First-principles data

BEEF-vdW run on In4NP3 (P3m1), (11-20) slab, 4.0 Å film (remark: doubtful: it includes the strain energy of another functional's geometry) finished: surface energy = 0.42 J/m²
r2SCAN run on AlCo4CuSe8 (F-43m) finished: shear modulus = 50.4 GPa, Young's modulus = 129 GPa, Poisson ratio = 0.28, density = 6.23 g/cm³, hydrostatic bulk modulus = 97.7 GPa, universal anisotropy index = 0.18
r2SCAN run on CrBAsO (Pmc21) finished: electrons per atom (filled shells, As 4p) = 3.3, band centre from the Fermi level (filled shells, As 4p) = -4.12 eV, electrons per atom (filled shells, O 2p) = 4.6, band centre from the Fermi level (filled shells, O 2p) = -7.74 eV
r2SCAN+U run on Ni2SrCs3F9 (P-3m1) finished: hole mass (in the ab plane) = 22 m_e
r2SCAN run on Ag2PtF6 (P-31m) finished: formation energy = -1.45 eV per atom
PBEsol run on PdRh2NiY4 (R-3m), (01-15) slab, no spin finished: surface energy = 1.29 J/m²
MACE-MPA-0 (machine-learned potential) run on WV3Si2C6 (P3m1), P3m1 order with 8% unlike pairs finished: energy relative to the P3m1 order with 0% unlike pairs = -7.030 meV/atom
r2SCAN run on Pt2MnSc (I4/mmm) finished: width of hyperbolic range = 0.00 eV, mean interband ε2 from 800 to 2500 nm = 33
r2SCAN+rVV10 run on PaNiCsSe3 (P2_1/m) finished: states at Fermi level with spin-orbit coupling = 0.45 per eV per atom
HSE06 run on Sn2Pb3Se5 (Immm) finished: computed band gap = 0.26 eV
PBEsol run on Cd4BeSe3Te2 (Imm2), on the lattice of BeZn4Se3Te2 finished: lowest optical phonon at the zone centre (negative if imaginary) = -41.06 cm⁻¹
r2SCAN run on PbSc2YN (P4/mmm) finished: formation energy = -1.14 eV per atom